Calculations on a vacancy on the Pd sublattice (VPd) in BaPdTe (I4<sub>1</sub>md) (growth conditions most conducive to defect formation) with r²SCAN+rVV10 with HSE06 band edges (remark: further charges may be stable) yield a formation energy with Fermi level in mid gap of 0.01 eV. With r²SCAN with HSE06 band edges, we obtain for a F-for-O substitution (FO) in hexagonal perovskite Ba<sub>5</sub>Ta<sub>4</sub>O<sub>15</sub> (most favourable growth environment for this defect, position 6i, (x, y, z) = (0.16, 0.84, 0.39)) (remark: further charges may be stable) a formation energy with Fermi level in mid gap of -1.28 eV. With r²SCAN+rVV10 with HSE06 band edges, we obtain for Sb on In's site in InAl2Sb3 (Cc) (in the growth that favours it most) (remark: further charges may be stable) a formation energy with Fermi level in mid gap of 1.59 eV. With r²SCAN with HSE06 band edges, we obtain for a Mg-for-Ga substitution (MgGa) in Cu<sub>3</sub>In<sub>2</sub>GaSe<sub>6</sub> (C2) (growth conditions most conducive to defect formation) a formation energy with Fermi level in mid gap of 0.26 eV. Calculations on an Al-for-Ge substitution (AlGe) in Zn<sub>2</sub>Ge<sub>2</sub>AsP<sub>3</sub> (C2) (growth conditions most conducive to defect formation) with r²SCAN with HSE06 band edges yield a formation energy with Fermi level in mid gap of -0.18 eV. Calculations on a Li-for-Zn substitution (LiZn) in AgZnPO<sub>4</sub> (P2<sub>1</sub>) (Wyckoff position 2a at (0.48, 0.69, 0.17), chemical potentials set by the host's decomposition phases) with r²SCAN with HSE06 band edges (remark: further charges may be stable) yield a formation energy with Fermi level in mid gap of 0.56 eV. With r²SCAN+rVV10 with HSE06 band edges, we obtain for antisite Te on the Zn sublattice (TeZn) in cubic ZnTe (growth conditions most conducive to defect formation) a formation energy with Fermi level in mid gap of 1.92 eV. With r²SCAN with HSE06 band edges, we obtain for a Sb-for-Sn substitution (SbSn) in ordered chalcopyrite ZnSnP<sub>2</sub> (growth conditions most conducive to defect formation) a formation energy with Fermi level in mid gap of 1.10 eV. Calculations on an interstitial Li atom (Li<sub>i</sub>) in KH<sub>4</sub>F<sub>5</sub> (I4<sub>1</sub>/a) (growth conditions most conducive to defect formation) with r²SCAN with HSE06 band edges (remark: further charges may be stable) yield a formation energy with Fermi level in mid gap of 0.95 eV. Calculations on O vacancy in Sr4O(SeO3)Se2 (Pm) (site 1a at 0.88 0 0.59, in the growth that favours it most) with r²SCAN with HSE06 band edges (remark: further charges may be stable) yield a formation energy with Fermi level in mid gap of 0.71 eV. Calculations on a Tm-for-Sr substitution (TmSr) in SrCu<sub>2</sub>O<sub>2</sub> (I4<sub>1</sub>/amd) (growth conditions most conducive to defect formation) with r²SCAN with HSE06 band edges yield a formation energy with Fermi level in mid gap of 1.71 eV. With r²SCAN with HSE06 band edges, we obtain for a vacancy on the Mg sublattice (VMg) in Mg<sub>2</sub>ZnP<sub>2</sub> (P3m1) (growth environment in which the defect forms most readily, lattice site 1b (1/3, 2/3, 0.36)) (remark: further charges may be stable) a formation energy with Fermi level in mid gap of 0.56 eV. With r²SCAN+rVV10 with HSE06 band edges, we obtain for F on Te's site in sulvanite-type Cu3VTe4 (P-43m) (in the growth that favours it most) a formation energy with Fermi level in mid gap of 2.25 eV. Calculations on a Mg-for-In substitution (MgIn) in Li<sub>2</sub>In<sub>2</sub>SiSe<sub>6</sub> (Cc) (4a site at x = 0.02, y = 0.4, z = 0.31, growth conditions giving the lowest defect formation energy) with r²SCAN+rVV10 with HSE06 band edges yield a formation energy with Fermi level in mid gap of 0.36 eV. Calculations on a Mg-for-Cu substitution (MgCu) in Cu<sub>3</sub>PSe<sub>2</sub>S<sub>2</sub> (Pmn2<sub>1</sub>) (2a site at x = 0, y = 0.17, z = 0, growth conditions giving the lowest defect formation energy) with r²SCAN with HSE06 band edges yield a formation energy with Fermi level in mid gap of 1.18 eV. Calculations on interstitial Y (Y<sub>i</sub>) in Y<sub>4</sub>GeTe<sub>4</sub> (C2/m) (growth conditions most conducive to defect formation) with r²SCAN+rVV10 with HSE06 band edges (remark: further charges may be stable; Its formation energy is below zero at every Fermi level, so either the crystal takes up this defect in bulk, or a competing phase that would limit it isn't listed) yield a formation energy with Fermi level in mid gap of -0.83 eV.